SbTe$_{2}$ (P-3m1, no. 164) | r2SCAN+rVV10 | calculated density 6.58 g/cm3 | E$_{compound}$ − E$_{competing}$ phases 64 meV atom⁻¹ | cohesive energy (E$_{coh}$) 2.64 eV/atom | N(E$_{F}$) 0.68 per eV per atom
Cr$_{3}$ReO$_{6}$F$_{2}$ (Cmmm, no. 65) | r2SCAN | maximum on-site magnetic moment 2.42 μ_B | magnetic polarization J 0.00 T | magnetic energy difference ΔE = E$_{other}$ − E$_{FM}$ (lowest-energy other order) -36 meV per magnetic atom
Ce$_{2}$Pt$_{3}$Si$_{5}$ (Ibam, no. 72) | r2SCAN | heat of formation -1.04 eV/atom
Sr$_{2}$CaNiSi (P-6m2, no. 187) | PBEsol | net spin moment 0.00 μB/atom
LaI3 (Pmmn) | r2SCAN | calculated E$_{g}$^dir 2.49 eV
AlB (Cmcm, no. 63) | r2SCAN | calculated density 3.17 g/cm3 | E$_{compound}$ − E$_{competing}$ phases 188 meV atom⁻¹ | cohesive energy (E$_{coh}$) 4.75 eV/atom | N(E$_{F}$) 0.28 per eV per atom
antimony trihydride (P2$_{1}$3, no. 198) | r2SCAN+D4 | net spin moment 0.00 μB/atom
MnNbBr6 (P312) | r2SCAN+U+rVV10 | heat of formation -1.09 eV/atom
Mg$_{6}$Ni$_{3}$Ru (R32, no. 155) | r2SCAN | calculated density 4.44 g/cm3 | E$_{compound}$ − E$_{competing}$ phases 109 meV atom⁻¹ | cohesive energy (E$_{coh}$) 3.08 eV/atom | N(E$_{F}$) 0.61 per eV per atom
FeAuSeI (I2$_{1}$2$_{1}$2$_{1}$, no. 24) | PBE | heat of formation 0.01 eV/atom
zinc-blende cadmium telluride (F-43m, no. 216) | MACE-MPA-0 (machine-learned potential) | heat of formation -0.49 eV/atom [measured: formation enthalpy = -23.5 kcal/mol (298 K)]
CrRuRhSb (F-43m) | r2SCAN | maximum on-site magnetic moment 3.15 μ_B | magnetic polarization J 0.77 T | magnitude of the spin polarisation P at the Fermi energy 94 % | magnetic energy difference ΔE = E$_{other}$ − E$_{FM}$ (lowest-energy other order) 99 meV per magnetic atom
Na$_{2}$(N$_{3}$)I (P2$_{1}$/c, no. 14) | r2SCAN+rVV10 | calculated density 2.96 g/cm3 | E$_{compound}$ − E$_{competing}$ phases 28 meV atom⁻¹ | cohesive energy (E$_{coh}$) 3.60 eV/atom
WMoF$_{6}$ (P4/mmm, no. 123) | r2SCAN+U | calculated E$_{g}$^dir 3.45 eV
ScAlGaN$_{3}$ (P3m1, no. 156) | r2SCAN | electron band mass 0.50 m₀
TiRuP (Pnma), no spin | r2SCAN | shear modulus 109 GPa | Young's modulus E 284 GPa